Computed values

[r²SCAN] Sr2AuIn6 (space group P-3m1): volume of the conventional unit cell = 242.7 Å³, number of atoms in the cell = 9